Formula & Symmetry & Method & Unit cell volume [Å³] & Number of atoms in the cell & Volume per atom [Å³] \\
\hline
Pd$_{8}$Ag & No. 139 & SevenNet-l3i5 (machine-learned potential) & 283.5 & 18 & 15.75 \\